First-principles data

## Pm-3n Mo3Ga(100) on P42/mnm MnF2(100)
r2SCAN+rVV10 with HSE06 band edges results
remark: this method failed a lab check: a barrier's change between two metals on one substrate
electron barrier: 2.73 eV
hole barrier: 2.09 eV

## matlockite-type TbOCl, T/K = 300
r2SCAN results
median free path (heat carriers): 11 nm
median speed (heat carriers): 2.5 km/s
median lifetime (heat carriers): 4.7 ps

## SnGe3Si6 (space group Imm2), -1.5% biaxial strain in the (100) plane
GFN1-xTB (tight binding) results
volume: 23.1 Å³/atom

## tetragonal Cu2CdGeSe4(001) with a hexagonal Hf2S(0001) overlayer
r2SCAN+rVV10 results
remark: this method failed a lab check: work of separation
work of separation: 3.20 J/m²

## tetragonal HfO2(101)/monoclinic Ga2S3(010) interface
r2SCAN+rVV10 with HSE06 band edges results
valence offset (film less substrate): -2.38 eV
conduction offset (film less substrate): 0.94 eV

## Zn(H2PO4)2·2H2O (space group P21/c, monoclinic)
r2SCAN+rVV10 shifted to the HSE06 gap results
refractive index at 589 nm (perpendicular to the bc plane): 1.55
refractive index at 589 nm (along b): 1.58
refractive index at 589 nm (along c): 1.60

## Ta2Rh2GaSb (space group I-42d), electrons
r2SCAN with spin–orbit coupling results
remark: The undoped crystal's own electrons and holes change the coefficient by 10 μV/K or more up to 10¹⁸ per cm³ at 900 K, and the second set's often at heavier doping and lower temperature too. Those values hang on the gap, and on giving electrons and holes the same relaxation time. HSE06 gives these bands a gap of 1.27 eV
Seebeck coefficient at 900 K (doping 1e+18 per cm³): -502 μV/K
Seebeck coefficient at 900 K (doping 1e+19 per cm³): -411 μV/K
Seebeck coefficient at 900 K (doping 1e+20 per cm³): -224 μV/K
Seebeck coefficient at 900 K (doping 1e+21 per cm³): -75 μV/K

## BiGe7O15F (space group P1)
HSE06 results
computed band gap: 4.84 eV

## Hf3N (space group P6322, hexagonal), point defect Sn_Hf, substituted fraction x = 1/18
r2SCAN results
density of states within about 0.4 eV of the Fermi level: 0.460 states/eV per atom

## Ba4Au2AsP (space group P2/m)
PET-OMat-S+D3(BJ) (machine-learned potential) results
remark: without LO-TO splitting
top optical phonon: 203 cm-1

## LaScIn4 (space group P6/mmm)
r2SCAN+SOC results
computed band gap: 0.00 eV

## Ta6Ba3Si4O26 (space group P-62m, hexagonal), T/K = 600
r2SCAN results
isochoric heat capacity: 2.66 MJ/(m³ K)

## CuMg2 (space group I4/mcm, tetragonal)
r2SCAN results
remark: metallic, and in good metals electrons carry most of the heat
bulk over shear modulus: 2.23
longitudinal sound speed: 5.26 km/s
transverse sound speed: 2.79 km/s
mean sound speed: 3.11 km/s
Debye temperature: 355 K
minimum lattice thermal conductivity: 0.88 W/(m K)

## Mo2NaO4 (space group P-1, triclinic)
HSE06 results
volume: 12.2 Å³/atom

## Gd2NBr3 (space group P-1, triclinic)
r2SCAN+rVV10 results
energy above hull: 0.0 meV/atom
cohesive energy: 5.07 eV/atom
density: 5.97 g/cm³

## MgEuBaAs2 (space group Cmc21, orthorhombic)
r2SCAN+rVV10 results
field gradient Vzz (Ba): 8.13 ×10²¹ V/m²
field gradient's asymmetry (Ba): 0.68
quadrupole coupling size (Ba): 46.4 MHz
highest NQR line (Ba): 24.9 MHz
field gradient Vzz (Eu): 9.23 ×10²¹ V/m²
field gradient's asymmetry (Eu): 0.15